PBEsol predicts that a Cs4TeHI(100) slab (I4mm, tetragonal) (5.6 Å film) has a surface energy per unit area of 0.12 J/m^2. r2SCAN predicts that an AlCr4B6(010) slab (Cmmm, orthorhombic) (terminated by half a layer of Al, with Cr beneath) has a surface energy per unit area of 2.54 J/m^2. LDA gives an ordered LaP0.2As0.8(100) slab (Immm, orthorhombic) (6.5 Å film) (remark: doubtful: it includes the strain energy of another functional's geometry) a surface energy per unit area of 1.42 J/m^2. HSE06 predicts that a Co3Si(001) slab (Cmcm, orthorhombic) (3.6 Å film) (remark: doubtful: it includes the strain energy of another functional's geometry) has a surface energy per unit area of 1.32 J/m^2. r2SCAN predicts that the (103) surface of Ba2SrO3 (Immm) has a surface energy per unit area of 0.45 J/m^2. r2SCAN gives the (10-1) surface of HfW2O8 (C2/c) a surface energy per unit area of 0.47 J/m^2. HSE06 gives a MoW6Ta5(001) slab (Immm, orthorhombic) (20.3 Å film) (remark: doubtful: it includes the strain energy of another functional's geometry) a surface energy per unit area of 3.26 J/m^2. r2SCAN predicts that a TiAl9Cu5S20(10-14) slab (R-3m, rhombohedral) has a surface energy per unit area of 0.57 J/m^2. r2SCAN gives the (111) surface of YMoN2 (Pnma) a surface energy per unit area of 2.10 J/m^2. r2SCAN+U predicts that a Fe4O5(130) slab (Cmcm, orthorhombic) (terminated by half a layer of FeO, with FeO, O, Fe, O, FeO and FeO beneath) has a surface energy per unit area of 0.95 J/m^2. HSE06 gives a Hf2MgS4(001) slab (C2/m, monoclinic) (5.5 Å film) (remark: doubtful: it includes the strain energy of another functional's geometry) a surface energy per unit area of 1.67 J/m^2. r2SCAN predicts that the (001) surface of Ni12Ga7GeAs4 (Pm) (no spin) has a surface energy per unit area of 1.45 J/m^2. r2SCAN gives a titania-OI(001) slab (Pbca, orthorhombic) a surface energy per unit area of 1.23 J/m^2. When TiO2 (brookite, Pbca) is measured, the mean surface energy is 1 J/m² (calorimetry). r2SCAN predicts that a TiSi39C40(100) slab (Pm, monoclinic) (remark: may be polar) has a surface energy per unit area of 3.28 J/m^2. r2SCAN predicts that an AlV6Ge(321) slab (Pm-3, cubic) has a surface energy per unit area of 2.33 J/m^2. r2SCAN predicts that the (20-1) surface of Mg2TaN3 (C2/c) (ending in Mg2TaN3 over Mg2TaN3) has a surface energy per unit area of 1.08 J/m^2. r2SCAN predicts that the (11-20) surface of V3CoBe3B2 (P-62m) (no spin) has a surface energy per unit area of 3.16 J/m^2. r2SCAN gives a C36 Zn2Nb(10-10) slab a surface energy per unit area of 2.10 J/m^2. r2SCAN gives a (20-1) slab of jeppeite (potassium hexatitanate) (terminated by K (out of KO), with O, O (out of KO) and Ti beneath) a surface energy per unit area of 0.77 J/m^2. r2SCAN+rVV10 predicts that a (101) slab of SnTe (tin monotelluride) (Pnma, orthorhombic) (Sn-terminated, with Sn beneath) has a surface energy per unit area of 0.35 J/m^2. r2SCAN predicts that a Rh2GeSb(110) slab (Pmc21, orthorhombic) has a surface energy per unit area of 1.28 J/m^2. r2SCAN+rVV10 predicts that the (105) surface of La5Al4Br4 (I4/mcm) (ending in Br over Br (out of AlBr), La (out of La3Al2), La, AlBr, Br, La2Al2 (out of La3Al2), Br, La, AlBr, Al (out of AlBr), La and La3Al2) has a surface energy per unit area of 0.75 J/m^2. r2SCAN+rVV10 predicts that the (10-1) surface of (C2SF7)(AsF6) (P21/c) has a surface energy per unit area of 0.13 J/m^2. r2SCAN+rVV10 gives the (221) surface of BaBi3 (Pm-3m) a surface energy per unit area of 0.52 J/m^2. r2SCAN+rVV10 gives a SbTe5(102) slab (P2/m, monoclinic) a surface energy per unit area of 0.40 J/m^2. r2SCAN+rVV10 predicts that a GaCdHg2CuTe5(041) slab (C2221, orthorhombic) has a surface energy per unit area of 0.39 J/m^2. r2SCAN gives the (10-10) surface of K2GeF6 (P63mc) (ending in half a plane of K over F) a surface energy per unit area of 0.28 J/m^2. HISS predicts that a GaPt2YGe(100) slab (P4/nmm, tetragonal) (6.2 Å film) (remark: doubtful: it includes the strain energy of another functional's geometry) has a surface energy per unit area of 1.38 J/m^2. MACE-MPA-0 (machine-learned potential) predicts that a Sc5Si3(101) slab (I4/mcm, tetragonal) (11.9 Å film) has a surface energy per unit area of 1.26 J/m^2. r2SCAN predicts that an orthorhombic gadolinium orthoaluminate(121) slab has a surface energy per unit area of 1.58 J/m^2. r2SCAN+U gives a (001) slab of FeVO4 (iron(III) vanadate) (Cmcm, orthorhombic) a surface energy per unit area of 0.76 J/m^2. PBEsol gives a Bi2Au2Ca3(131) slab (Cmmm, orthorhombic) a surface energy per unit area of 0.65 J/m^2.